B₄Mo₃V (#36), Cmc21 order with 50% unlike pairs by DFT (LDA) (remark: doubtful: it includes the strain energy of another functional's geometry) => relative energy vs. Pm ordering 2.973 meV atom⁻¹
Na2MgZrSeS3 (C2/m), C2/m order with 50% unlike pairs by HSE12s (remark: doubtful: it includes the strain energy of another functional's geometry) => relative energy vs. Pm ordering -6.889 meV atom⁻¹